ZnFeS<sub>2</sub> in P3m1, no. 156; r²SCAN; total magnetic moment 0.00 μB per formula unit
K<sub>2</sub>Ba<sub>4</sub>O<sub>5</sub> in R-3m, no. 166; r2SCAN+rVV10; total magnetic moment 0.00 μB per formula unit